Simulation summary

rhombohedral Al4NiRh2 (space group R-3m) by r²SCAN → bulk modulus 166 GPa
GaSb0.622P0.378 (space group F-43m), randomly substituted solid solution by HSE → calculated band gap with spin-orbit coupling 0.99 eV, calculated gap bowing 2.08 eV
Ni(001)/ZnO(10−10) interface by r²SCAN+rVV10 → spacing 1.85 Å
orthorhombic NbO(N2H6)F5·H2O (space group Pnma) by r²SCAN+rVV10 → energy above hull 68 meV/atom, cohesive energy 4.13 eV/atom, density 2.79 g/cm³
LaNiIn3 (space group I-4m2) by DFT-LDA → lowest optical phonon at the zone centre (negative if imaginary) -34.83 cm⁻¹
tetragonal CuMgSc2 (space group P4/mmm) by r²SCAN → absorption of a small sphere in water (400 to 700 nm) 29 μm²/μm³, absorption of a small sphere in water (700 to 1350 nm) 6.3 μm²/μm³
cubic In2SZr6 (space group Fm-3m) by r²SCAN + spin-orbit coupling → valence spin splitting 0.00 meV, valence spin splitting coefficient α 0.00 eV Å, conduction spin splitting 0.00 meV, conduction spin splitting coefficient α 0.00 eV Å
kalsilite (AlKO4Si) (space group P63) by r²SCAN → largest longitudinal e 0.40 C/m², largest longitudinal d 2.1 pC/N, size of hydrostatic d 1.1 pC/N, largest longitudinal g 36.5 mV m/N, largest thickness coupling k2 1.3 %, largest shear thickness coupling k2 0.6 %